Task: estimate the DFT (r2SCAN) result for LaTa2Ru2 (I4/mmm).
Answer: cell volume 208.7 Å³, number of formula units Z 2 and volume per atom 20.87 Å³

Q: What does DFT (r2SCAN) give for Ti3Tc2Cd (P4/mmm)?
A: The unit cell volume (Z = 1) is 96.84 Å³.

Task: estimate the DFT (PBEsol) result for CdO (P3m1).
Answer: volume of the conventional unit cell 193.3 Å³, number of atoms in the cell 12 and volume per atom 16.11 Å³

Task: estimate the r²SCAN+U result for Na5Fe4O9 (P-3m1).
Answer: unit cell volume (Z = 1) 194.8 Å³ and volume per atom 10.82 Å³